Computed values

| crystal | symmetry | system | theory | avg. NN distance r_NN [Å] | separation of the film's two opposite outermost atomic planes [Å] | smallest interatomic separation [Å] |
|---|---|---|---|---|---|---|
| W₄Rh₅Zn intermetallic | P4/mmm, No. 123 | (101) surface plane, 10.9 Å film | r2SCAN | 2.621 | 10.28 | 2.536 |